Ta2HfC2 (P-3m1), dilute Cu impurity by DFT-r2SCAN => enthalpy of solution of Cu 2.03 eV, heat of solution of copper at its solubility limit 2.03 eV, ΔV per Cu atom -3.0 Å³, ΔH_sol(saturation) − ΔH_sol(elemental reference) 0.00 eV
GaTi2N (P6_3/mmc), dilute Cu impurity by DFT-r2SCAN => enthalpy of solution of Cu 0.35 eV, heat of solution of copper at its solubility limit 0.35 eV, ΔV per Cu atom -0.8 Å³, ΔH_sol(saturation) − ΔH_sol(elemental reference) 0.00 eV